First-principles data

r²SCAN run on Nb2V3Si [R-3m] finished: Nb-site V_zz = -2.52 ×10²¹ V/m², η_Q(Nb) = 0.00, Nb quadrupolar coupling magnitude = 19.5 MHz, highest nuclear quadrupole resonance frequency of niobium = 3.25 MHz, V-site V_zz = 1.64 ×10²¹ V/m², η_Q(V) = 0.77
r²SCAN run on Ta2Rh3Ir3 [Pmmm] finished: absorption cross section per particle volume (C_abs/V) for a small sphere immersed in water, 400 to 700 nm = 6.0 μm²/μm³, absorption cross section per particle volume (C_abs/V) for a small sphere immersed in water, 700 to 1350 nm = 3.6 μm²/μm³
PET-OMat-S (machine-learned potential) run on BaZnIn [C2/m] (remark: doubtful: it relaxed to a cell whose proportions differ from the given one's by over 8%) finished: cell volume per atom = 30.7 Å^3/atom
r2SCAN with HSE06 band edges run on RbNbO3 [P4mm], W(Nb) (remark: further charges may be stable) finished: donor ionization energy (+1/0) = 0.01 eV
r2SCAN+rVV10 with HSE06 band edges run on Rh(001) on Sc2O3(110) (bixbyite structure) finished: Schottky barrier height for electrons = 2.84 eV
GGA-PBEsol run on ZrHfRu2 [P4/mmm], on the lattice of ZrTaRu2 finished: calculated bandgap energy = 0.00 eV
r²SCAN run on luzonite-type InGa3As4 finished: slope of the CB edge energy vs. temperature at T = 300 K in a fixed cell = -0.07 meV/K, fixed-lattice zero-point renormalisation of the conduction band edge = -10 meV, conduction band edge shift at 300 K (fixed lattice) = -27 meV
r²SCAN run on BaNi5Ge3 [Cmcm] finished: Ba-site V_zz = 8.68 ×10²¹ V/m², η_Q(Ba) = 0.17, Ba quadrupolar coupling magnitude = 49.6 MHz, highest nuclear quadrupole resonance frequency of barium = 24.9 MHz
r2SCAN with HSE06 band edges run on α-Li3BO3, V(B), Δμ at the growth limit of lowest defect ΔH_f finished: formation energy with the Fermi level at midgap = 2.30 eV
r²SCAN run on GaBNP [P3m1] (remark: without LO-TO splitting) finished: highest phonon wavenumber at q = 0 (without LO–TO splitting) = 870 cm⁻¹
r²SCAN run on Li2Mg3Si2 [R3m] finished: κ_ph,a (300 K, r2SCAN BTE) = 3.28 W/(m·K), BTE-calculated b-direction phonon thermal conductivity κ_ph at 300 K in r2SCAN = 3.28 W/(m·K), r2SCAN BTE lattice thermal conductivity along c at 300 K = 3.58 W/(m·K), r2SCAN BTE mean free path Λ_50 at 50% thermal conductivity accumulation at 300 K = 25.9 nm, directionally averaged lattice thermal conductivity κ_l at 300 K for a monoisotopic composition (Peierls–Boltzmann equation, r2SCAN) = 3.42 W/(m·K), four-phonon contribution to the total scattering rate of heat-carrying phonons at 300 K (BTE, r2SCAN) = 8.0 %
r2SCAN+rVV10 run on PdGeS3 [Cmc21] finished: C11 = 140 GPa, C12 = 10.8 GPa, C13 = 19.2 GPa, C22 = 24.9 GPa, C23 = 16.3 GPa, C33 = 73.8 GPa
r²SCAN run on K2RuW3O12 [R-3m] finished: K-site V_zz = -0.137 ×10²¹ V/m², η_Q(K) = 0.28, K quadrupolar coupling magnitude = 0.199 MHz, highest nuclear quadrupole resonance frequency of potassium = 0.101 MHz, Ru-site V_zz = 18.9 ×10²¹ V/m², η_Q(Ru) = 0.10
HSE run on Cs3Ca4F12 [Im-3m] finished: calculated E_g (one spin channel) = 9.33 eV
r²SCAN run on Mo3PtGaN [P213] finished: calculated bandgap energy = 0.00 eV
r2SCAN + SOC run on NaH2PO4·2H2O [P212121] finished: r2SCAN E_g w/ SOC = 6.02 eV
r²SCAN run on Y3Ru [Cmcm] finished: C11 = 96.8 GPa, C12 = 43.9 GPa, C13 = 48.6 GPa, C22 = 69.2 GPa, C23 = 29.2 GPa, C33 = 91.2 GPa
r2SCAN+rVV10 run on CsKUS3 [C2/c] finished: energy above the convex hull = 87 meV/atom, cohesive energy of the solid = 4.45 eV atom⁻¹, volumetric mass density = 4.18 g cm⁻³, formation energy with SOC = -1.630 eV atom⁻¹
r²SCAN run on La2MgAg4Sn3 [P-4m2] finished: formation energy per atom = -0.47 eV atom⁻¹
r2SCAN with HSE06 band edges run on c-Zr3N4 [I-43d], V(N) (remark: further charges may be stable) finished: zero-phonon line energy E_ZPL for capture of an electron by the defect with charge +3 = 0.90 eV, Franck–Condon relaxation energy on electron trapping by the +3 charge state = 0.45 eV, avg. phonon energy (e⁻ capture at q = +3) = 49 meV, lower limit of the Huang-Rhys parameter for electron capture at q = +3 = 9.2, classical electron capture barrier ΔE_b (initial charge +3) = 0.11 eV, free-to-bound emission peak (radiative electron capture, initial q = +3) = 0.45 eV
MACE-MPA-0 (machine-learned potential) run on CuSnBi [P-43m] finished: cell volume per atom = 25.1 Å^3/atom
DD-RSH-CAM run on BaSiF6 [R-3m], F vacancy finished: (+1/0) donor level above the valence band = 10.05 eV, donor ionization energy (+1/0) = 4.42 eV, acceptor ionization energy (0/-1) = 10.82 eV, (0/-1) acceptor level below the conduction band = 3.65 eV
r2SCAN with HSE06's shift run on Si56C36H8 glass (at.%, 2.192 g/cm3) (remark: a learned potential made the glass; this method failed a lab check: refractive index) finished: index of refraction at 633 nm = 2.947
r2SCAN+U and HSE06 run on BaCrP2O7 [P-1] finished: ε_∞ = 2.83, ionic dielectric constant = 6.10, refraction index = 1.68, Δn = 0.045, R (below E_g) = 0.065, electronic polarisability = 13.1 Å³ per formula unit